Compound & Symmetry & Case & Theory & Remark & Result & expt. \\
\hline
Bi4TeS5 & C2/m & holes & r2SCAN + spin-orbit coupling & The undoped crystal's own electrons and holes change the coefficient by 10 μV/K or more up to 10¹⁸ per cm³ at 300 K, up to 10²⁰ at 600 K and up to 10²⁰ at 900 K, and the second set's often at heavier doping and lower temperature too. Those values, of which some even have their sign reversed, hang on the gap, and on giving electrons and holes the same relaxation time. r2SCAN usually makes a gap too narrow. HSE06 gives these bands a gap of 0.33 eV & thermopower at 900 K for a doping level of 1e+18 cm⁻³ -121 μV/K; thermopower at 900 K for a doping level of 1e+19 cm⁻³ -103 μV/K; thermopower at 900 K for a doping level of 1e+20 cm⁻³ 107 μV/K; thermopower at 900 K for a doping level of 1e+21 cm⁻³ 127 μV/K & - \\
orthorhombic AlFe6Ta5 & Immm, no. 71 & - & r2SCAN & - & bare plasma frequency ωpl 2.57 eV; Fermi velocity vF (rms) 2.35 ×10⁵ m/s; ρλ 18.9 ×10⁻¹⁶ Ω m²; min. plasma freq. 2.33 eV; plasma frequency along the direction where it is highest 2.68 eV; resistivity–mean free path product along the best axis 17.4 ×10⁻¹⁶ Ω m² & - \\
monoclinic GaNi4Y4 & C2/m, no. 12 & - & r2SCAN & - & bare intraband plasma frequency ħω_p 3.27 eV; lowest bare plasma energy over all polarisations 2.58 eV; lowest plasmon frequency 13.69 eV; plasmonic quality factor −ε1/ε2 at 633 nm 0.17; opaque-surface solar absorptance α_sol 39 %; luminous transmittance T_lum for a 10 nm thin film 26 % & - \\
monoclinic V2S3 & P2_1/c, no. 14 & - & r2SCAN & - & enthalpy of formation -1.22 eV per atom & - \\
triclinic CoSb2O3Cl2 & P-1, no. 2 & - & r2SCAN+U+rVV10 & - & layer thickness d (between outermost atomic centres) 5.48 Å; interlayer distance in the bulk crystal 7.23 Å; minimum interatomic separation between neighbouring layers 3.58 Å & - \\
monoclinic CrCuFrTe3 & P2_1/m, no. 11 & - & r2SCAN+rVV10 & - & Js 0.16 T; spin polarization at the Fermi level 33 % & - \\
a-Si0.9Al0.1N1.3/4H-SiC gate stack & - & - & dielectric-dependent PBE0 & a learned potential made the glass & calculated band-gap energy of the gate insulator 4.741 eV & - \\
monoclinic NbRb3F7 & Cm, no. 8 & - & HSE06 & - & max. abs. magnetic moment per Nb atom (within atomic spheres) 0.52 Bohr magnetons & - \\
orthorhombic Ag2BeGeSe4 & Aem2, no. 39 & - & r2SCAN & - & ρ 5.444 g/cm^3; average nearest-neighbor distance ⟨dNN⟩ 2.327 Å; cell parameter a 8.285 Å; unit-cell edge length b 8.282 Å; c-axis length 10.90 Å & - \\
orthorhombic AlAgTeSe & I2_12_12_1, no. 24 & holes & r2SCAN + spin-orbit coupling & - & thermopower at room temperature for a doping level of 1e+18 cm⁻³ 480 μV/K; thermopower at room temperature for a doping level of 1e+19 cm⁻³ 296 μV/K; thermopower at room temperature for a doping level of 1e+20 cm⁻³ 163 μV/K; thermopower at room temperature for a doping level of 1e+21 cm⁻³ 85 μV/K & - \\
tetragonal scheelite VBiO4 & I4_1/a, no. 88 & under uniaxial strain of +2% in the [001] direction & PBEsol & - & lowest Γ-point phonon frequency excluding acoustic modes (imaginary reported as negative) 64.92 cm⁻¹; relative permittivity εr (electronic contribution, averaged over directions) 7.106; n_avg (long-wavelength limit, mean over directions) 2.666; birefringence (ne − no) -0.228 & unstrained VBiO4 (phase not stated): refractive index 2.45 (single crystal, at 670 nm, mean refractive index) \\
orthorhombic AlY2Ca & Immm, no. 71 & - & r2SCAN & - & reflectance at 450 nm 55 %; reflectance at 550 nm 48 %; reflectance at 633 nm 50 %; reflectance at 650 nm 50 % & - \\
tetragonal InPd4Sc5 & P4/mmm, no. 123 & - & r2SCAN & - & average Bader charge of Sc 1.56 e; average Bader charge of Pd -1.64 e; average Bader charge of In -1.22 e & - \\
TlSbSeS & P-1 & - & HSE06 & - & calculated band gap 1.23 eV & - \\
rhombohedral Mn3GeO6 & R3, no. 146 & transition: Curie & HSE06 fit to orders, Monte Carlo & - & Curie temperature from HSE06 energy mapping 133 K & - \\
trigonal PtHfS3Te & P3m1, no. 156 & under uniaxial strain of +4.5% in the [0001] direction & r2SCAN+rVV10 & - & volume 23.8 Å³ per atom & - \\
monoclinic CuSiF6·4H2O & P2_1/c, no. 14 & - & r2SCAN+rVV10 shifted to the HSE06 gap & - & RI at 589 nm (vibration direction 41° from a) 1.39; n (E ∥ b, λ = 589 nm) 1.44; 589 nm refractive index for polarization 25° off the c-axis 1.45 & - \\
orthorhombic AlLiS3O6Cl4 & Pnma, no. 62 & - & r2SCAN+rVV10 & - & K/μ 2.39; speed of sound (longitudinal) 3.08 km/s; S-wave velocity VS 1.60 km/s; vm 1.79 km/s; Debye temperature 197 K; glass limit of κ_lat 0.48 W m-1 K-1 & - \\
Sc4Ge2N & I4/mmm & - & r2SCAN & - & enthalpy of formation -1.22 eV per atom & - \\
rhombohedral GaInO3 & R-3, no. 148 & gallium self-interstitial & DD-RSH-CAM & further charges may be stable & transition level ε(3+/2+) measured from the VBM 4.34 eV; transition level ε(3+/2+) measured down from the CBM 0.15 eV; transition level ε(2+/+) measured from the VBM 4.42 eV; transition level ε(2+/+) measured down from the CBM 0.07 eV; transition level ε(+/0) measured from the VBM 4.47 eV; transition level ε(+/0) measured down from the CBM 0.02 eV & - \\
Lu4BiSbS4 & P4/mmm & - & HSE06 & doubtful & density of electronic states g(E) within roughly 0.2 eV on either side of the Fermi level 0.410 states/eV per atom & - \\
tetragonal AlCuGeS4 & I-4, no. 82 & calculated at 600 K & r2SCAN & - & frequency below which phonons contribute 50% of κL in 100 nm grains 53 cm⁻¹; frequency below which phonons contribute 90% of κL in 100 nm grains 81 cm⁻¹ & - \\
Ruddlesden-Popper Sr3Cr2O7 & I4/mmm & - & r2SCAN & - & highest magnetic moment on any atom 1.59 Bohr magnetons; Js 0.00 T; magnitude of the spin polarization at the Fermi level 0.00 % & - \\
Si22.7Y14.5O54N8.8 glass & - & - & r2SCAN+rVV10 & a learned potential made the glass & average Born effective charge of N -2.26 e; average Born effective charge of O -1.97 e; average Born effective charge of Si 3.22 e; average Born effective charge of Y 3.69 e & - \\
rhombohedral Ni2SbSe3 & R-3m, no. 166 & antimony-121 Mössbauer spectra & r2SCAN+rVV10 & - & Sb isomer shift relative to InSb -3.62 mm/s; Sb quadrupole coupling constant 1.50 mm/s; electric field gradient Vzz at Sb -3.42 ×10²¹ V/m²; (Vxx − Vyy)/Vzz at the Sb site 0.00 & - \\
monoclinic ZnAgPO4 & P2_1/c, no. 14 & zinc-on-silver antisite, at the chemical potential limit most favorable to the defect & r2SCAN with HSE06 band edges & further charges may be stable & defect formation energy at the valence band maximum (q = +1) -0.75 eV; defect formation energy at the valence band maximum (q = -1) 5.90 eV & - \\
Ni3Sn4 & C2/m & dilute Ge solute & r2SCAN & it replaces Sn & ΔH_soln (at solute saturation) 0.29 eV; volume change -6.0 Å³ per solute atom & - \\
orthorhombic Al8Ga2Pd3 & Cmmm, no. 65 & - & r2SCAN & - & per-atom electron population of the occupied Pd(4d) states 9.3; occupied Pd 4d band centre relative to EF -4.71 eV; per-atom electron population of the occupied Ga(4s) states 1.0; occupied Ga 4s band centre relative to EF -7.66 eV; per-atom electron population of the occupied Ga(4p) states 2.6; occupied Ga 4p band centre relative to EF -4.27 eV & - \\
Al0.75Ga0.25N/Al0.9375Ga0.0625N on Al0.9375Ga0.0625N(0001) & - & - & HSE06 + spin-orbit coupling & this method failed a lab check: barrier for holes & valence band lineup (Al0.75Ga0.25N measured from Al0.9375Ga0.0625N) 0.110 eV & - \\
Ca(001)/Ta-terminated Ta2N(10−11) (ε-Fe2N structure) interface & - & - & r2SCAN+rVV10 & - & work of separation (WoS) 2.42 J/m2; interfacial work of adhesion (bounded above by 2γ of the metal) 1.10 J/m2; contact angle 0 deg; equilibrium interfacial distance d0 1.73 Å & - \\
tetragonal Ni4Mg8Ca & I4/mmm, no. 139 & - & r2SCAN & - & enthalpy of formation -0.07 eV per atom & - \\
Mg6Rh5Ga & Immm & - & r2SCAN & - & bare plasma frequency ωpl 4.29 eV; Fermi velocity vF (rms) 6.45 ×10⁵ m/s; ρλ 18.6 ×10⁻¹⁶ Ω m²; min. plasma freq. 3.77 eV; plasma frequency along the direction where it is highest 4.71 eV; resistivity–mean free path product along the best axis 16.1 ×10⁻¹⁶ Ω m² & - \\